Mo2 S1 Se2 Te3 W1 (space group Cm, No. 8) by DFT (LDA) (remark: doubtful: it includes the strain energy of another functional's geometry) => mixing energy relative to WMo2SSe5 and WMo2STe5 in the Cm structure 5.761 meV atom⁻¹